{"formula": "α-Ti", "sg": "#194", "xc": "MACE-MPA-0 (machine-learned potential)", "volume of the unit cell [Å³]": 34.56, "number of atoms in the cell": 2}